First-principles data

| compound | space group | theory | remark | result | experimental value |
|---|---|---|---|---|---|
| monoclinic Cu₂La₂O₅ | C2/c | r2SCAN | - | energy above hull 33 meV/atom; cohesive energy 5.69 eV/atom; density 6.93 g/cm³ | - |
| NaLiAg2Cl4 | Pmn21 | r²SCAN+rVV10 | - | energy above hull 20 meV/atom; cohesive energy 3.18 eV/atom; density 3.97 g/cm³ | - |
| tetragonal PaK₃S₈ | I4̄2m | r²SCAN+rVV10 | - | energy above hull 0.0 meV/atom; cohesive energy 4.03 eV/atom; density 3.09 g/cm³; formation energy with spin-orbit coupling -1.178 eV/atom | - |
| monoclinic Y₂OTe₂ | C2/m | r²SCAN+rVV10 | - | energy above hull 102 meV/atom; cohesive energy 5.70 eV/atom; density 6.11 g/cm³; formation energy with spin-orbit coupling -2.387 eV/atom | - |
| Ag2BeSiSe4 | I-4 | r2SCAN | - | energy above hull 17 meV/atom; cohesive energy 3.52 eV/atom; density 5.29 g/cm³ | - |
| Ba2OS | Pmn21 | r²SCAN+rVV10 | - | energy above hull 78 meV/atom; cohesive energy 5.16 eV/atom; density 4.97 g/cm³ | - |
| triclinic Cr₂Cs₅S₆ | P1 | r²SCAN+rVV10 | - | energy above hull 36 meV/atom; cohesive energy 3.52 eV/atom; density 3.65 g/cm³ | - |
| cubic ScNaFr₂Br₆ | Fm3̄m | r²SCAN+rVV10 | - | energy above hull 0.0 meV/atom; density 4.90 g/cm³; formation energy with spin-orbit coupling -2.012 eV/atom | - |
| Cs3Bi2UTe6 | C2/m | r²SCAN+rVV10 | - | energy above hull 0.0 meV/atom; cohesive energy 3.28 eV/atom; density 6.16 g/cm³; formation energy with spin-orbit coupling -0.859 eV/atom | - |
| orthorhombic C₃H₈N₂O₆Zn | P2₁2₁2₁ | r²SCAN+rVV10 | - | energy above hull 173 meV/atom; cohesive energy 4.31 eV/atom; density 1.97 g/cm³ | - |
| monoclinic RhCs₃I₆ | C2/m | r²SCAN+rVV10 | - | energy above hull 79 meV/atom; cohesive energy 2.83 eV/atom; density 4.60 g/cm³; formation energy with spin-orbit coupling -1.135 eV/atom | - |
| orthorhombic InZnF₃ | Cmcm | r²SCAN+rVV10 | - | energy above hull 62 meV/atom; cohesive energy 3.66 eV/atom; density 5.44 g/cm³ | - |
| tetragonal CrSmO₄ | I4₁22 | r²SCAN+U | 4f levels left out | energy above hull 0.0 meV/atom; density 5.31 g/cm³; net moment without 4f moments 1 μB per formula unit | - |
| tetragonal CuKO | I4/mmm | r2SCAN | - | energy above hull 0.0 meV/atom; cohesive energy 3.62 eV/atom; density 3.36 g/cm³ | CuKO (KAgO type, I-4m2): density = 3.32 g/cm³ (X-ray density) |
| monoclinic Ag₂SrSiSe₂S₂ | C2 | r2SCAN | - | energy above hull 22 meV/atom; cohesive energy 3.84 eV/atom; density 4.87 g/cm³ | - |
| K2PdF6 | P-3m1 | r2SCAN | - | energy above hull 0.0 meV/atom; cohesive energy 3.57 eV/atom; density 3.80 g/cm³ | - |